Simulation summary

## Gd₃Cu₃Sb₄ (space group I-43d)
DFT-r2SCAN results
shear modulus of elasticity: 53.7 GPa
tensile modulus: 132 GPa
Poisson ratio: 0.23
theoretical density: 8.59 g/cm³
K: 80.4 GPa
universal anisotropy index (5G_V/GR + KV/KR − 6): 0.00

## pseudocubic Si3P4 (space group P-43m)
DFT-r2SCAN results
high-frequency edge of the phonon DOS: 533 cm-1
highest long-wavelength LO phonon frequency ωLO: 532 cm-1
phonon band centre: 315 cm-1
Debye temperature from the mean phonon frequency: 604 K
maximum phonon gap: 18 cm-1
zero-point energy: 58.5 meV per atom

## K₂SO₃ (potassium sulphite) (space group P-3m1), hole transport
HSE06 + spin-orbit coupling results
remark: The holes are so heavy that they may hop rather than move in bands, which the calculation assumes
maximum PF/τ at 300 K: 7.2 ×10¹⁰ W/(m K² s)
maximum PF/τ at 600 K: 12 ×10¹⁰ W/(m K² s)
maximum PF/τ at 900 K: 12 ×10¹⁰ W/(m K² s)

## FeCo₆Rh (space group Amm2)
DFT-r2SCAN results
Fe-3d N(EF) per eV per Fe atom: 0.43
Co-3d N(EF) per eV per Co atom: 0.52
Rh-4d N(EF) per eV per Rh atom: 0.45

## AsOF (space group P2₁)
r²SCAN+rVV10 results
ratio of bulk modulus to shear modulus: 1.29
longitudinal sound velocity vL: 2.65 km/s
shear wave velocity: 1.64 km/s
average sound velocity: 1.80 km/s
characteristic Debye temperature Θ: 213 K
lower limit of lattice thermal conductivity: 0.52 W/m·K

## tetragonal CuGaS₂(110) on a rhombohedral LaSb₅O₁₂(10-14) substrate
r²SCAN+rVV10 with HSE06 band edges results
valence band discontinuity ΔEv (positive if higher in CuGaS₂): 1.21 eV
conduction band discontinuity ΔEc (positive if higher in CuGaS₂): -1.31 eV

## CaPtCuAl₅ (space group Imm2)
DFT-r2SCAN results
plasma frequency ωp: 5.11 eV
rms Fermi velocity ⟨v_F²⟩^(1/2): 8.59 ×10⁵ m/s
figure of merit ρ0λ: 16.8 ×10⁻¹⁶ Ω m²
minimum unscreened plasma frequency: 4.69 eV
max. plasma freq.: 5.57 eV
resistivity–mean free path product along the best axis: 14.2 ×10⁻¹⁶ Ω m²

## SbH (antimony monohydride) (space group C2/m)
r²SCAN+rVV10 results
per-atom electron population of the occupied Sb(5s) states: 1.8
Sb 5s-band center vs. VBM (occupied states): -8.46 eV
per-atom electron population of the occupied Sb(5p) states: 3.1
Sb 5p-band center vs. VBM (occupied states): -2.22 eV
per-atom electron population of the occupied H(1s) states: 1.0
H 1s-band center vs. VBM (occupied states): -5.94 eV

## RbPSe₃ (space group P3₁21)
DFT-HSE06 results
computed Eg (direct): 1.92 eV

## KInMo₂O₈ (space group P-3m1)
DFT-r2SCAN results
wavenumber of the lowest-lying optical phonon at the Brillouin zone centre (negative if imaginary): 29.67 cm-1
average ε∞: 2.949
zero-frequency electronic refractive index (directional average): 1.717
ne − no: -0.056

## Y₃IrO (space group R-3c)
OFR2 results
average DOS within approximately ±0.2 eV of the Fermi level: 0.848 states/eV per atom

## (0001) Rh₃Sn₂Bi surface (space group P6/mmm)
DFT-r2SCAN results
γ_surf: 1.08 J/m2

## CsLiBeBr₄ (space group P2₁/m)
DFT-HSE06 results
computed Eg (direct): 5.52 eV
computed SOC-corrected band gap: 5.49 eV

## Ti₃O₅ (trititanium pentoxide) (space group Cmcm)
DFT-r2SCAN results
middle principal plasma frequency normalised by the highest: 0.70
solar absorptance αs (flat surface): 73 %
Q_LSP (−ε′/ε″) at 555 nm: 0.00
R(555 nm): 6 %
absolute reflectance anisotropy between polarizations at 555 nm: 7 points

## La₁₂MgAl₃ (space group P4/mmm)
DFT-r2SCAN results
ε1 at 633 nm: -16
dielectric loss factor ε″ at 633 nm wavelength: 28

## Ba₂SiSe₃S (space group P2₁/m), hole transport
HSE06 + spin-orbit coupling results
Seebeck coefficient (1e+18 cm⁻³ doping, 300 K): 566 μV/K
Seebeck coefficient (1e+19 cm⁻³ doping, 300 K): 369 μV/K
Seebeck coefficient (1e+20 cm⁻³ doping, 300 K): 185 μV/K
Seebeck coefficient (1e+21 cm⁻³ doping, 300 K): 40 μV/K